Calculations on D022 TaNi3 (space group I4/mmm) with DFT-r2SCAN yield a unit cell volume (8 atoms) of 96.00 Å³.